| Crystal | Symmetry | Case | Method | Remark | Result |
|---|---|---|---|---|---|
| orthorhombic HgCd$_2$S$_3$ | Cmc2$_1$ | (100) facet, CdS termination above HgS, from the bulk band edges | HSE06 hybrid DFT | - | surface ionization energy 6.38 eV |
| HgZnPdF6 | P-31c | - | r2SCAN shifted to the HSE06 gap | - | refractive index at 589 nm (across c) 1.73; refractive index at 589 nm (along c) 1.69 |
| Pd2HfGa | P63/mmc | (11-21) surface | r2SCAN meta-GGA | - | surface energy 1.77 J/m2 |
| cubic ordered Hg$_{0.125}$Cd$_{0.875}$Te | F$\bar{4}$3m | (110) facet | r2SCAN+rVV10 | - | surface energy 0.36 J/m2 |
| tetragonal MgTl$_2$SnS$_4$ | I$\bar{4}$2m | - | DFT (PBEsol) | doubtful | mean electronic relative permittivity 7.976; long-wavelength refractive index (mean over directions) 2.824 |
| orthorhombic Ta$_2$RhPt | Cmmm | - | r2SCAN meta-GGA | - | mean interband ε2 from 800 to 2500 nm 21 |
| RbCrF6 | R-3 | - | r2SCAN+U | - | site moments (Cr) 0.87 μB |
| EuInGe2O7 | C2 | - | r2SCAN shifted to the HSE06 gap | - | refractive index at 589 nm (at 15° from c) 1.75; refractive index at 589 nm (along b) 1.80; refractive index at 589 nm (at 26° from a) 1.81 |